Calculated properties

crystal & space group & system & functional & result \\
\hline
MgIn2S4 & Fd-3m & - & r²SCAN+rVV10 & κL along the highest-κ direction at 300 K (r2SCAN, BTE) 7.02 W/mK; lattice thermal conductivity relative to bulk for a grain size of 50 nm at 300 K (dispersion-corrected r2SCAN) 35.9 % \\
magnesium metasilicate post-perovskite & Cmcm & - & r²SCAN & κL along the highest-κ direction at 300 K (r2SCAN, BTE) 25.45 W/mK; increase in κL from natural abundance to isotopically pure at 300 K in r2SCAN 1.91 % \\
Sb2OS2 & P-1 & - & r²SCAN+rVV10 & κL along the highest-κ direction at 300 K (r2SCAN, BTE) 4.30 W/mK \\
Al2GeTe & I-42d & temperature: 300 & r²SCAN & κL along the highest-κ direction at 300 K (r2SCAN, BTE) 22.83 W/mK; isotopically pure average lattice thermal conductivity at 300 K (r2SCAN, BTE) 23.59 W/mK; four-phonon contribution to the total scattering rate of heat-carrying phonons at 300 K (BTE, r2SCAN) 9.0 %; phonon mean-free-path at a normalised accumulated thermal conductivity of 0.5 at 300 K (Peierls–Boltzmann equation, r²SCAN) 379.2 nm; lattice thermal conductivity κa at 300 K from r2SCAN BTE calculations 22.83 W/mK; κL along b at 300 K (r2SCAN, phonon BTE) 22.83 W/mK \\
CuMgGaTe3 & Cm & - & r²SCAN+rVV10 & κL along the highest-κ direction at 300 K (r2SCAN, BTE) 8.81 W/mK \\
KZn2(BO3)Br2 & R32 & - & r²SCAN & κL along the highest-κ direction at 300 K (r2SCAN, BTE) 1.30 W/mK \\
Be5PoTe4 & I-4m2 & temperature: 300 & r²SCAN+rVV10 & κL along the highest-κ direction at 300 K (r2SCAN, BTE) 48.44 W/mK; isotopically pure average lattice thermal conductivity at 300 K (r2SCAN, BTE) 60.32 W/mK; four-phonon contribution to the total scattering rate of heat-carrying phonons at 300 K (BTE, r2SCAN) 9.5 %; phonon mean-free-path at a normalised accumulated thermal conductivity of 0.5 at 300 K (Peierls–Boltzmann equation, r²SCAN) 136.3 nm; lattice thermal conductivity κa at 300 K from r2SCAN BTE calculations 48.44 W/mK; κL along b at 300 K (r2SCAN, phonon BTE) 48.44 W/mK \\
NbRhGe & F-43m & temperature: 300, grain: 20 & r²SCAN+rVV10 & κL along the highest-κ direction at 300 K (r2SCAN, BTE) 36.41 W/mK; isotopically pure average lattice thermal conductivity at 300 K (r2SCAN, BTE) 39.56 W/mK; four-phonon contribution to the total scattering rate of heat-carrying phonons at 300 K (BTE, r2SCAN) 4.6 %; phonon mean-free-path at a normalised accumulated thermal conductivity of 0.5 at 300 K (Peierls–Boltzmann equation, r²SCAN) 70.8 nm; lattice thermal conductivity κa at 300 K from r2SCAN BTE calculations 36.41 W/mK; κL along b at 300 K (r2SCAN, phonon BTE) 36.41 W/mK \\